Ti2MnGa (P4/mmm) / r2SCAN / elastic constant C11 120 GPa / elastic constant C12 99.4 GPa / elastic constant C13 92.6 GPa / elastic constant C33 119 GPa / elastic constant C44 94.8 GPa / elastic constant C66 88.3 GPa
Sr2Ag4SbAs3 (P-4m2) / r2SCAN / elastic constant C11 88.1 GPa / elastic constant C12 51.7 GPa / elastic constant C13 50.4 GPa / elastic constant C33 99.1 GPa / elastic constant C66 21.3 GPa
Cu2ZnGeTe3S (Cm) / r²SCAN+rVV10 / elastic constant C46 -0.5 GPa
Sc6Rh5Zn (Immm) / r2SCAN / elastic constant C11 204 GPa / elastic constant C12 106 GPa / elastic constant C13 93.7 GPa / elastic constant C22 202 GPa / elastic constant C23 102 GPa / elastic constant C33 208 GPa
Ni2SbTe3 (No. 12) / r2SCAN / elastic constant C11 107 GPa / elastic constant C12 41.4 GPa / elastic constant C13 25.4 GPa / elastic constant C22 108 GPa / elastic constant C23 26.1 GPa / elastic constant C33 42.0 GPa
BaZn2Si2O7 (No. 63) / r2SCAN / elastic constant C11 181 GPa / elastic constant C12 81.2 GPa / elastic constant C13 93.8 GPa / elastic constant C22 91.8 GPa / elastic constant C23 83.3 GPa / elastic constant C33 142 GPa
BaPdZrS3 (P21/m) / r2SCAN / elastic constant C44 36.4 GPa / elastic constant C55 22.7 GPa / elastic constant C66 47.2 GPa / elastic constant C15 -14.6 GPa / elastic constant C25 -5.6 GPa / elastic constant C35 6.3 GPa
ZnInGaSe4 (I-4) / r²SCAN+rVV10 / elastic constant C11 63.8 GPa / elastic constant C12 39.8 GPa / elastic constant C13 31.5 GPa / elastic constant C33 62.0 GPa / elastic constant C44 30.4 GPa / elastic constant C66 39.7 GPa
C4H8CdCl2N8 (No. 14) / r²SCAN+rVV10 / elastic constant C11 29.0 GPa / elastic constant C12 13.0 GPa / elastic constant C13 19.6 GPa / elastic constant C22 33.3 GPa / elastic constant C23 16.9 GPa / elastic constant C33 54.5 GPa
Sc3Ru3GeAs2 (No. 189) / r2SCAN / elastic constant C11 295 GPa / elastic constant C12 111 GPa / elastic constant C13 105 GPa / elastic constant C33 269 GPa / elastic constant C44 86.9 GPa
Ti2NiGa3 (No. 25) / r2SCAN / elastic constant C44 69.9 GPa / elastic constant C55 82.0 GPa / elastic constant C66 81.4 GPa
Ti3Te2Se2 (No. 12) / r2SCAN / elastic constant C11 98.0 GPa / elastic constant C12 33.8 GPa / elastic constant C13 26.1 GPa / elastic constant C22 111 GPa / elastic constant C23 27.4 GPa / elastic constant C33 98.1 GPa